Hg3Cd2Se5 (R3m) | Stillinger-Weber (force field) | unit cell volume (hexagonal axes) 838.8 Å³ | number of formula units Z 3 | volume per atom 27.96 Å³
Ag10YCa (Pmmm) | DFT-r2SCAN | unit cell volume (Z = 1) 246.1 Å³ | volume per atom 20.51 Å³
InSiS3 (C2/m) | PET-OMat-S+D3(BJ) (machine-learned potential) | unit cell volume 430.4 Å³ | number of formula units Z 4 | volume per atom 21.52 Å³
Be2GeSiN4 (I-42m) | DFT-r2SCAN | unit cell volume 139.5 Å³ | number of atoms in the cell 16 | volume per atom 8.720 Å³
Pb3Na6P4S16 (R3m) | DFT-r2SCAN | unit cell volume (hexagonal axes, Z = 3) 2040 Å³
TiCoCu2 (P4mm) | DFT (LDA) | unit cell volume (4 atoms) 46.93 Å³
MgCd4Se2Te3 (R3m) | DFT-r2SCAN | unit cell volume (hexagonal axes) 969.0 Å³ | number of formula units Z 3
AlScN2 (P4/mmm) | DFT-PBE | unit cell volume (4 atoms) 40.65 Å³
Pb3Mg3S2Se4 (P-3m1) | DFT-PBEsol | unit cell volume 281.0 Å³ | number of atoms in the cell 12
Ag2BaSiS3Se (P1) | r2SCAN+SOC | unit cell volume 192.1 Å³ | number of formula units Z 1
SrZn2F6 (C2/m) | DFT (LDA) | unit cell volume (18 atoms) 248.8 Å³ | volume per atom 13.82 Å³
LuN2 (Fm-3m) | AM05 | unit cell volume (Z = 4) 149.5 Å³
MoPAs (C2/m) | DFT-r2SCAN | unit cell volume 188.7 Å³ | number of atoms in the cell 12
GeZrO3 (Pm-3m) | PET-OMat-S (machine-learned potential) | unit cell volume 70.60 Å³ | number of atoms in the cell 5 | volume per atom 14.12 Å³
CCdTS (Cu2CdSnS4) (I-4) | r2SCAN+rVV10 | unit cell volume 334.6 Å³ | number of formula units Z 2
Ga5InPd4 (Cm) | rMS-RPBEl | unit cell volume 338.1 Å³ | number of formula units Z 2